Simulation summary

Pb₃O₄ (Pbam) by r2SCAN => unit cell volume (Z = 2) 238.4 Å³
Cs₆Au₃H₂Cl (C2/m) by r2SCAN+rVV10 => unit cell volume 959.8 Å³, number of formula units Z 2, volume per atom 39.99 Å³
K5H2 (R-3m) by r2SCAN+rVV10 => unit cell volume (hexagonal axes) 872.3 Å³, number of atoms in the cell 21
WMo (P2₁/m) by PET-OMat-S (machine-learned potential) => unit cell volume 63.93 Å³, number of formula units Z 2